When cubic CsPo2O6 (Fd-3m) is calculated with DFT-r2SCAN, the sunlight absorbed by an opaque piece is 74 %, the daylight through a 10 nm film is 87 % and the mean interband ε2 from 800 to 2500 nm is 9.8. When Sr4Se3 (R-3m) is calculated with r2SCAN+rVV10, the sunlight absorbed by an opaque piece is 79 %, the daylight through a 10 nm film is 76 %, the width of hyperbolic range is 0.00 eV and the mean interband ε2 from 800 to 2500 nm is 5.1. When cubic PdSbF6 (Fm-3m) is calculated with DFT-r2SCAN, the sunlight absorbed by an opaque piece is 65 %, the daylight through a 10 nm film is 94 % and the mean interband ε2 from 800 to 2500 nm is 6.3. When rhombohedral RbUSeS (R3m) is calculated with r2SCAN+rVV10, the sunlight absorbed by an opaque piece is 81 %, the daylight through a 10 nm film is 90 %, the width of hyperbolic range is 0.00 eV and the mean interband ε2 from 800 to 2500 nm is 4.3. When SrRu4Ge6 (I-42m) is calculated with DFT-r2SCAN, the sunlight absorbed by an opaque piece is 53 %, the daylight through a 10 nm film is 26 %, the width of hyperbolic range is 0.00 eV and the mean interband ε2 from 800 to 2500 nm is 22. When cubic YIrP (P213) is calculated with DFT-r2SCAN, the sunlight absorbed by an opaque piece is 50 %, the daylight through a 10 nm film is 21 % and the mean interband ε2 from 800 to 2500 nm is 26. We ran DFT-r2SCAN on tetragonal MgFeP (P4/nmm) and found that its sunlight absorbed by an opaque piece is 58 %, its daylight through a 10 nm film is 28 %, its width of hyperbolic range is 0.00 eV and its mean interband ε2 from 800 to 2500 nm is 7.6. We ran DFT-r2SCAN on HfRh2IrB (P4/mmm) and found that its sunlight absorbed by an opaque piece is 49 %, its daylight through a 10 nm film is 29 %, its width of hyperbolic range is 0.00 eV and its mean interband ε2 from 800 to 2500 nm is 29. When rhombohedral silver gallium telluride (R3m) is calculated with r2SCAN+rVV10, the sunlight absorbed by an opaque piece is 71 %, the daylight through a 10 nm film is 64 %, the width of hyperbolic range is 0.09 eV and the mean interband ε2 from 800 to 2500 nm is 5.6. We ran DFT-r2SCAN on hexagonal NaZn4Sb3 (P63/mmc) and found that its sunlight absorbed by an opaque piece is 60 %, its daylight through a 10 nm film is 31 %, its width of hyperbolic range is 0.00 eV and its mean interband ε2 from 800 to 2500 nm is 2.4. When monoclinic FeNiP6 (C2/m) is calculated with DFT-r2SCAN, the sunlight absorbed by an opaque piece is 54 %, the daylight through a 10 nm film is 22 %, the width of hyperbolic range is 0.00 eV and the mean interband ε2 from 800 to 2500 nm is 4.4. When Tl3AsPo3 (R3m) is calculated with r2SCAN+rVV10, the sunlight absorbed by an opaque piece is 54 %, the daylight through a 10 nm film is 23 %, the width of hyperbolic range is 0.00 eV and the mean interband ε2 from 800 to 2500 nm is 8.8.